Calculated properties

formula; symmetry; theory; result
In2Ta2NbS6 (indium tantalum niobium sulfide); R32, #155; r2SCAN; resistivity times mean free path along worst axis 795 ×10⁻¹⁶ Ω m²
La5SnSb4 (lanthanum tin antimonide); I4/m, #87; r²SCAN+rVV10; resistivity times mean free path along worst axis 49.3 ×10⁻¹⁶ Ω m²
intermetallic Mg3RhIr2In3; P-62m, #189; r2SCAN; resistivity times mean free path along worst axis 20.5 ×10⁻¹⁶ Ω m²
intermetallic Mg3In4Ga; C2/m, #12; r2SCAN; resistivity times mean free path along worst axis 13.3 ×10⁻¹⁶ Ω m²
intermetallic Sr2In2Sn; C2/m, #12; r2SCAN; resistivity times mean free path along worst axis 183 ×10⁻¹⁶ Ω m²
HfGa; Cmcm; r2SCAN; resistivity times mean free path along worst axis 30.5 ×10⁻¹⁶ Ω m²
intermetallic Zr4Pt; I4/mmm, #139; r2SCAN; resistivity times mean free path along worst axis 21.7 ×10⁻¹⁶ Ω m²
intermetallic BaSr2Ag6; P6/mmm, #191; r2SCAN; resistivity times mean free path along worst axis 27.5 ×10⁻¹⁶ Ω m²
BaCd2F7 (barium cadmium fluoride); I4/mmm, #139; r2SCAN; "resistivity times mean free path along worst axis 48.3 ×10⁻¹⁶ Ω m²; spin polarisation of current -100 %"
intermetallic TaPd2Cu2; C2/m, #12; r2SCAN; resistivity times mean free path along worst axis 41.5 ×10⁻¹⁶ Ω m²
intermetallic Ag4Ga; Fdd2, #43; r2SCAN; resistivity times mean free path along worst axis 15.7 ×10⁻¹⁶ Ω m²
intermetallic CaAg2Zn2; I4/mmm, #139; r2SCAN; resistivity times mean free path along worst axis 13.8 ×10⁻¹⁶ Ω m²